Simulation summary

Within r2SCAN, BeCd6Te7 (R3) is found to have a cell volume (hexagonal axes) of 1389 Å³, a number of atoms in the cell of 42 and a volume per atom of 33.07 Å³.

K4HgP2 (R-3m) was studied in LDA, where its cell volume (hexagonal axes, 21 atoms) equals 682.7 Å³ and its volume per atom equals 32.51 Å³.

Within PBEsol, ScMgZrNb2Al5 (R-3m) is found to have a cell volume (hexagonal axes, 60 atoms) of 1049 Å³ and a volume per atom of 17.48 Å³.

Within r2SCAN, Ca4OsN4 (P-1) is found to have a cell volume (18 atoms) of 273.6 Å³ and a volume per atom of 15.20 Å³.

γ-indium monoselenide was studied in r2SCAN+rVV10, where its cell volume (hexagonal axes, Z = 6) equals 353.3 Å³ and its volume per atom equals 29.44 Å³.

K4Mo14N21 (P-6) was studied in r2SCAN, where its cell volume (Z = 1) equals 485.9 Å³.

Within r2SCAN, CdSnZnSe3 (P3m1) is found to have a cell volume of 136.9 Å³ and a number of formula units Z of 1.

Within PBEsol, GeSi2 (I41/amd) is found to have a cell volume (12 atoms) of 250.0 Å³.

Ca2MgIn (Fm-3m) was studied in r2SCAN, where its cell volume equals 464.3 Å³ and its number of atoms in the cell equals 16.

CaMgW2O8 (P2_1/c) was studied in HSE06, where its cell volume equals 368.2 Å³ and its number of atoms in the cell equals 24.

Within r2SCAN+SOC, Mo2AuC (R3m) is found to have a cell volume (hexagonal axes, 12 atoms) of 165.4 Å³ and a volume per atom of 13.78 Å³.

Within r2SCAN, Hf3Zn2Pb (P4/mmm) is found to have a cell volume (Z = 1) of 117.6 Å³.